cubic CuI(110)/zinc-blende ZnTe(110) heterojunction by HSE (remark: not checked against measurements) -> valence-band offset (CuI minus ZnTe) 0.01 eV, conduction-band offset (CuI minus ZnTe) 0.52 eV
Hf3 Ni1 S6 (No. 146), neutral S vacancy (VS), at the S-rich extreme by r²SCAN -> energy of formation 4.13 eV
Ga2 Ir1 Zn1 (No. 136) by HSE -> calculated electronic band gap 0.00 eV
Ge5 V6 (No. 72) by r²SCAN -> plasma frequency ωp 1.65 eV, root mean square (RMS) electron velocity on the Fermi surface 1.64 ×10⁵ m/s, ρλ 32.9 ×10⁻¹⁶ Ω m², minimum plasma frequency 1.17 eV, maximum plasma frequency 2.02 eV, product of bulk resistivity and mean free path (ρ0λ) along the optimal axis 22.6 ×10⁻¹⁶ Ω m²